Crystal; Symmetry; Method; Result
orthorhombic Ca1 H8 Y2; Immm, #71; r2SCAN meta-GGA; "conduction-band density-of-states effective mass 1.3 m_0; effective density of states in the conduction band at room temperature 3.9e+19 cm⁻³; CB1–CB2 separation 1.98 eV; m_h* 0.22 m_0; hole density-of-states effective mass 0.41 m_0; effective density of states in the valence band at room temperature 6.5e+18 cm⁻³"
orthorhombic P1 Ru1 Sb1; Pmn2₁, #31; r2SCAN meta-GGA; "conduction-band density-of-states effective mass 1.5 m_0; effective density of states in the conduction band at room temperature 4.7e+19 cm⁻³; CB1–CB2 separation 0.40 eV; m_h* 0.90 m_0; hole density-of-states effective mass 2.1 m_0; effective density of states in the valence band at room temperature 7.5e+19 cm⁻³"
monoclinic Ac2 Np1 Rb2 S6; C2/m, #12; r²SCAN+rVV10; "conduction-band density-of-states effective mass 8.5 m_0; effective density of states in the conduction band at room temperature 6.2e+20 cm⁻³; E(next same-spin CB) − E(lowest CB) 0.00 eV; separation between E_c↑ and E_c↓ 0.62 eV; m_h* 5.8 m_0; hole density-of-states effective mass 6.1 m_0"
Cs2TeF7; C2/c; r2SCAN meta-GGA; "conduction-band density-of-states effective mass 8.3 m_0; effective density of states in the conduction band at room temperature 6e+20 cm⁻³; E(next same-spin CB) − E(lowest CB) 4.20 eV; m_h* 18 m_0; hole density-of-states effective mass 17 m_0; effective density of states in the valence band at room temperature 1.7e+21 cm⁻³"
trigonal Cl6 In1 K1 Pb1; P3̄1c, #163; r²SCAN+rVV10; "conduction-band density-of-states effective mass 2.7 m_0; effective density of states in the conduction band at room temperature 1.1e+20 cm⁻³; CB1–CB2 separation 0.00 eV; m_h* 15 m_0; hole density-of-states effective mass 18 m_0; effective density of states in the valence band at room temperature 2e+21 cm⁻³"
monoclinic C₂H₁₀AlN; P2₁/c, #14; r²SCAN+rVV10; "conduction-band density-of-states effective mass 1.4 m_0; effective density of states in the conduction band at room temperature 4.1e+19 cm⁻³; CB1–CB2 separation 0.16 eV; m_h* 3.2 m_0; hole density-of-states effective mass 3.4 m_0; effective density of states in the valence band at room temperature 1.6e+20 cm⁻³"
trigonal BaNb₂O₆ (barium metaniobate); P3̄1m, #162; r2SCAN meta-GGA; "conduction-band density-of-states effective mass 8.1 m_0; effective density of states in the conduction band at room temperature 5.8e+20 cm⁻³; CB1–CB2 separation 0.25 eV; m_h* 1.3 m_0; hole density-of-states effective mass 1.2 m_0; effective density of states in the valence band at room temperature 3.3e+19 cm⁻³"
Rb3Ce2AcS6; C2/m; r²SCAN+rVV10; "conduction-band density-of-states effective mass 5.4 m_0; effective density of states in the conduction band at room temperature 3.1e+20 cm⁻³; E(next same-spin CB) − E(lowest CB) 0.00 eV; hole density-of-states effective mass 30 m_0; effective density of states in the valence band at room temperature 4.2e+21 cm⁻³; energy offset ΔE to the next same-spin valence band 2.03 eV"